DFT results

NbTi2B4 (Immm, orthorhombic) by DFT (r2SCAN) => elastic constant (C11) 594 GPa, elastic constant (C12) 134 GPa, elastic constant (C13) 73.3 GPa, elastic constant (C22) 458 GPa, elastic constant (C23) 128 GPa, elastic constant (C33) 531 GPa
Ir4BaS8 (C2/m, monoclinic) by r2SCAN + spin-orbit coupling (remark: The undoped crystal's own electrons and holes change the coefficient by 10 μV/K or more up to 10¹⁹ per cm³ at 900 K, and the second set's often at heavier doping and lower temperature too. Those values hang on the gap, and on giving electrons and holes the same relaxation time. r2SCAN usually makes a gap too narrow. HSE06 gives these bands a gap of 1.61 eV) => undoped conductivity over relaxation time (best conducting, 600 K) 0.00034 ×10¹⁸ per Ω m s, undoped conductivity over relaxation time (best conducting, 900 K) 0.016 ×10¹⁸ per Ω m s, undoped conductivity over relaxation time (second, 600 K) 0.00032 ×10¹⁸ per Ω m s, undoped conductivity over relaxation time (second, 900 K) 0.015 ×10¹⁸ per Ω m s, undoped conductivity over relaxation time (third, 600 K) 0.00018 ×10¹⁸ per Ω m s, undoped conductivity over relaxation time (third, 900 K) 0.0082 ×10¹⁸ per Ω m s